Computed values

Within r2SCANh, Cu2FeGeS4 (space group I-42m) is found to have a band gap by r2SCANh of 1.65 eV and an excess of the least direct gap over the band gap by r2SCANh of 0.33 eV. Within r2SCANh, Na2NiAlO4 (space group P-1) is found to have a band gap by r2SCANh of 1.63 eV and an excess of the least direct gap over the band gap by r2SCANh of 0.14 eV.